Calculated properties

r2SCAN+rVV10 gives P63/mmc Be(0001) on Pmc21 AlGaN2(010) [wurtzite (10-10)] (remark: this method failed a lab check: work of separation) a work of separation per unit area of 1.95 J m⁻².

r2SCAN+rVV10 gives hexagonal Hf3Al3C5(0001) on an orthorhombic Co2Si(001) substrate a work of separation per unit area of 3.36 J m⁻², a shortest interatomic distance across the interface of 2.22 angstrom and a V_CPD of -1.86 eV.

r2SCAN+rVV10 gives marcasite-type NiSb2(101) on a cubic HfRu(100) substrate a work of separation per unit area of 3.09 J m⁻², a shortest interatomic distance across the interface of 2.58 angstrom and a V_CPD of 0.647 eV.

r2SCAN+rVV10 predicts that Ag(111) on Al2O3(0001) (corundum structure) (remark: this method failed a lab check: a work of adhesion's change between two substrates) has an interface separation energy of 0.91 J m⁻², a metal–substrate work of adhesion Wa (not exceeding 2σ_metal) of 0.91 J m⁻² and a wetting angle θ of 105 deg. In the lab, Ag on Al2O3 shows a work of adhesion of 0.325 J/m² (liquid metal, sessile drop).

r2SCAN+rVV10 predicts that rutile IrO2(110) on a CaFe2O4-type SrIn2O4(001) substrate (remark: this method failed a lab check: work of separation) has a work of separation per unit area of 1.65 J m⁻².

r2SCAN+rVV10 predicts that bilayer CuC2NH2Br has a separation energy per unit area of 0.275 J m⁻², an interlayer sliding stiffness of 13.5 GPa/nm and a vdW gap between facing atomic planes of 1.976 angstrom.

r2SCAN+rVV10 predicts that cubic RbF(100) on a palmierite-type Ba3V2O8(01-12) substrate has a work of separation per unit area of 0.43 J m⁻², a shortest interatomic distance across the interface of 2.60 angstrom and a potential step due to the interface dipole of -0.87 eV.

r2SCAN+rVV10 predicts that tetragonal WO3(001) on a tetragonal Ba3SiO5(001) substrate has a work of separation per unit area of 0.69 J m⁻² and a shortest interatomic distance across the interface of 2.78 angstrom.